According to r2SCAN, Sr3(BH4)3(BO3) (space group Cmc21) has a cell volume of 978.6 Å³ and a number of formula units Z of 4. According to r²SCAN+rVV10, Bi₂Pb₃Se₄Te₂ (space group R3̄m) has a unit cell volume (hexagonal axes, 33 atoms) of 1016 Å³ and a volume per atom of 30.80 Å³. At the r2SCAN level, Zr3NiAgCuAl3 (space group P-6) shows a unit cell volume of 153.0 Å³, a number of formula units Z of 1 and a volume per atom of 17.00 Å³. At the rSCAN level, BaSSe₂ (space group P4̄2₁m) shows a unit cell volume of 224.5 Å³, a number of atoms in the cell of 8 and a volume per atom of 28.07 Å³. According to r²SCAN+D3(BJ)-ATM, lithium platinate (space group C2/m) has a unit cell volume (24 atoms) of 219.9 Å³ and a volume per atom of 9.162 Å³. At the r2SCAN level, Hf₅ScSi₄ (space group Amm2) shows a unit-cell volume (20 atoms) of 362.2 Å³. At the r2SCAN level, BN₅Si₂Zn₂ (space group P2₁) shows a cell volume of 185.0 Å³ and a number of atoms in the cell of 20. At the PBEsol level, PdZn2 (space group P-3m1) shows a volume of the unit cell (3 atoms) of 42.61 Å³ and a volume per atom of 14.20 Å³.